Crystal  Symmetry  Case  Method  Remark  Result
Co₂Ta₄N  Fd3̄m  -  r2SCAN  -  cobalt electric field gradient (V_zz) 2.67 ×10²¹ V/m²; asymmetry parameter of the electric field gradient at Co 0.00; Co quadrupolar coupling constant C_Q (absolute value) 27.1 MHz; maximum cobalt nuclear quadrupole resonance (NQR) frequency 5.82 MHz; nitrogen electric field gradient (V_zz) -0.06 ×10²¹ V/m²; asymmetry parameter of the electric field gradient at N 0.00
SnS₂/HfNI heterobilayer  -  -  r2SCAN+rVV10 with HSE06 band edges  this method failed a lab check: barrier for holes  ΔE_v (HfNI relative to SnS₂) 2.154 eV
SmRbP₄O₁₂  C2/c  -  r2SCAN  -  shortest P–O distance 1.48 angstrom; shortest Sm–O distance 2.40 angstrom; shortest Rb–O distance 2.88 angstrom
Na2Sc2TcO6  C2/m  -  HSE06  -  calculated direct gap E_g^dir 3.52 eV
KIrSe2  R-3m  (11-20) surface, 11.6 Å film  HSE06  -  calculated E_g 1.09 eV
Ti₂Bi₂Sr₂OF₂  I4/mmm  -  r2SCAN  -  average phonon frequency 190 cm^-1; Debye temperature θ_D from the average phonon frequency 365 K; largest phonon band gap 42 cm^-1; phonon zero-point energy E_ZP 35.3 meV/atom; mass-specific isochoric heat capacity at 298 K 0.277 J/(g K)
Zn₄YMg  Immm  -  rev-vdW-DF2  -  electronic DOS in a window of about ±0.2 eV centered on the Fermi energy 0.447 states/eV per atom
NiLaSb  P6₃/mmc  -  LDA  -  G 35 GPa; Young's modulus 95 GPa